DFT results

At the r²SCAN level, TlTcF₆ (R-3m, #166) shows a formation energy from the elements of -2.30 eV/atom. According to r²SCAN, Hf₂Nb₃P₂ (C2/m, #12) has a formation energy from the elements of -0.87 eV/atom. At the r²SCAN level, K2BeH4 (Pnma) shows a formation energy from the elements of -0.38 eV/atom. According to r2SCAN+D3(BJ)-ATM, Y₄SeS₂ (R-3m, #166) has a formation energy from the elements of -1.97 eV/atom. Measurements on Li2BeF4 (R-3) find a formation enthalpy of -2274 kJ/mol, or -3.367 eV/atom (298 K). According to PET-OMATPES (a learned potential that was trained on r2SCAN), at its own relaxed structure and not DFT's, phenakite-type Li₂BeF₄ has a formation energy from the elements of -3.35 eV/atom. According to r²SCAN, Zn₃Al₂ (R-3m, #166) has a formation energy from the elements of 0.03 eV/atom. According to r2SCAN+rVV10, Cu₉S₅ (R-3m, #166) has a formation energy from the elements of -0.17 eV/atom. According to r²SCAN, Sc8CuGa2 (C2/m) has a formation energy from the elements of -0.28 eV/atom. According to r²SCAN, ZrIn₂Al (I4/mmm, #139) has a formation energy from the elements of -0.35 eV/atom. At the WC level, MgGeH₆ (R-3, #148) shows a formation energy from the elements of 0.12 eV/atom. At the r²SCAN level, NaBa₂IO₆ (Fm-3m, #225) shows a formation energy from the elements of -2.00 eV/atom. At the r2SCAN+U level, La2MnHfO6 (P21/c) shows a formation energy from the elements of -3.51 eV/atom. At the r²SCAN level, Sc₂Pt₄AlSi₃ (P-4m2, #115) shows a formation energy from the elements of -1.07 eV/atom. At the HSE level, Pb4SO3 (P-43m) (remark: doubtful: it includes the strain energy of another functional's geometry) shows a formation energy from the elements of -0.65 eV/atom. According to r²SCAN, Ba₄Nd₄Zn₃PtO₁₅ (P6₃mc, #186) has a formation energy from the elements of -2.70 eV/atom. At the GGA-PBEsol level, Li₂Ga₂SeSTe₂ (P1, #1) shows a formation energy from the elements of -0.76 eV/atom. At the r²SCAN level, FeNi₃Pd₄ (C2/m, #12) shows a formation energy from the elements of -0.03 eV/atom. At the r2SCAN+U level, PdCrF₆ (R-3, #148) shows a formation energy from the elements of -2.23 eV/atom. As measured, BaSiO3 (P212121) has a formation enthalpy of -1618 kJ/mol, or -3.3539 eV/atom (298 K). At the r²SCAN level, BaSiO₃ (C2/c, #15) shows a formation energy from the elements of -3.24 eV/atom. At the r2SCAN+U+rVV10 level, Cs₂InTiI₆ (C2/m, #12) shows a formation energy from the elements of -1.19 eV/atom. According to r2SCAN+rVV10, CsMgPS4 (P21/m) has a formation energy from the elements of -1.08 eV/atom. According to r2SCAN+rVV10, Tl3YBi2Te6 (C2/m) has a formation energy from the elements of -0.64 eV/atom. At the r²SCAN level, Ba₂SrMgSe₂S₂ (P2/m, #10) (superlattice with 2/2 periodicity) shows a formation energy from the elements of -2.08 eV/atom. According to r²SCAN, Ba₅Ga₅Ge (P-6m2, #187) has a formation energy from the elements of -0.55 eV/atom. According to r²SCAN, CsPt(SO₄)₂ (P-1, #2) has a formation energy from the elements of -1.35 eV/atom. At the r2SCAN+U level, CuMn₅(PO₄)₆ (P1, #1) shows a formation energy from the elements of -2.17 eV/atom. According to r²SCAN, In₂N (P6₃mc, #186) has a formation energy from the elements of 0.20 eV/atom. According to r²SCAN, CePa₄N₅ (R-3m, #166) has a formation energy from the elements of -1.78 eV/atom. At the DFT-LDA level, Y₆P₃TeS₂ (C2/m, #12) (remark: doubtful: it includes the strain energy of another functional's geometry) shows a formation energy from the elements of -1.87 eV/atom. According to r²SCAN, La2Pd3AuSb4 (P-4m2) has a formation energy from the elements of -0.88 eV/atom. At the HSE level, Hf₅ZrRuS (P1, #1) (remark: doubtful: it includes the strain energy of another functional's geometry) shows a formation energy from the elements of -0.49 eV/atom. At the r²SCAN level, CuGa₃P₂S₂ (Pm, #6) shows a formation energy from the elements of -0.58 eV/atom.